Q: What does r²SCAN give for monoclinic MgAuF5 (C2/c)?
A: The enthalpy of formation is -2.3 eV/atom.

Task: estimate the r²SCAN result for tetragonal BaZn2GaAl (I4mm).
Answer: enthalpy of formation -0.3 eV/atom

Task: estimate the r²SCAN result for orthorhombic CaPd3P (Aea2).
Answer: enthalpy of formation -0.9 eV/atom

Q: What does HSE give for rhombohedral RbK2Cu3Bi2 (R-3m)?
A: The enthalpy of formation is -0.2 eV/atom.

Q: What does HSEsol give for MgBeH4 (Pnma)?
A: The enthalpy of formation is -0.2 eV/atom.

Q: What does GGA-PBEsol give for rhombohedral SrBi2PbO6 (R3)?
A: The enthalpy of formation is -1.5 eV/atom.

Task: estimate the HSEsol result for tetragonal HfAu (P4/nmm).
Answer: enthalpy of formation -0.6 eV/atom

Q: What does r2SCAN+rVV10 give for monoclinic PbAuF5 (C2/c)?
A: The enthalpy of formation is -1.8 eV/atom.